Computed values

Boltzmann equation in PET-MAD, on a structure that the potential relaxed and DFT didn't predicts that BaSc2Te4 (P2/m) (temperature: 300) has a mean phonon thermal conductivity κ_ph at room temperature from the Peierls-Boltzmann equation with a learned interatomic potential of 2.16 W/(m·K), a BTE-calculated κ_latt in the direction of easiest heat flow at room temperature (ML interatomic potential) of 2.76 W/(m·K), a lowest directional lattice thermal conductivity at room temperature from the Boltzmann transport equation with a machine-learning interatomic potential of 1.40 W/(m·K), a ratio of κ_L along the most conductive direction to that along the least conductive at room temperature (Boltzmann transport, ML interatomic potential) of 1.96, a directionally averaged lattice thermal conductivity κ_L of the isotopically pure crystal at room temperature from the phonon BTE with an ML potential of 2.18 W/(m·K) and an average phonon linewidth as a percentage of frequency at room temperature from a BTE calculation with a machine learning potential (MLP) of 2.00 %.
r²SCAN predicts that IrPt5Zn6 (P2/m) has a density of states at the Fermi level with spin-orbit coupling of 0.26 per eV per atom and a cohesive energy with SOC of 3.93 eV per atom.